## La₁₅Cu₁₆SnO₄₈ in P1
r2SCAN+U results
volume of the unit cell (Z = 1): 925.6 Å³

## aluminum nitride
PBE results
volume of the unit cell (4 atoms): 42.50 Å³

## silica in P6₂22
PBEsol results
volume of the unit cell (9 atoms): 124.2 Å³

## VMnB4 in P6/mmm
r2SCAN results
volume of the unit cell: 188.9 Å³
number of formula units Z: 4

## LaMg₃ in Fm3̄m
PBE+D3 results
volume of the unit cell: 410.4 Å³
number of atoms in the cell: 16

## GaTa₂F₁₁ in Ibam
r2SCAN results
volume of the unit cell: 945.8 Å³
number of atoms in the cell: 56

## SnTeO₄ in Cmcm
r2SCAN+rVV10 results
volume of the unit cell: 318.0 Å³
number of formula units Z: 4
volume per atom: 13.25 Å³

## ScW₂Mo in F4̄3m
r2SCAN results
volume of the unit cell: 264.6 Å³
number of atoms in the cell: 16

## Ca₃Au₈Bi in R3m
r2SCAN results
volume of the unit cell (hexagonal axes, Z = 3): 767.5 Å³

## V₆IrGe in Pm3̄
PET-OMat-S (machine-learned potential) results
volume of the unit cell: 108.7 Å³
number of formula units Z: 1
volume per atom: 13.58 Å³

## BeHg3STe3 in Amm2
HSE06 results
volume of the unit cell (Z = 2): 469.9 Å³

## CuPt-ordered GaInAs₂
MACE-MPA-0 (machine-learned potential) results
volume of the unit cell (hexagonal axes): 321.9 Å³
number of formula units Z: 3
volume per atom: 26.83 Å³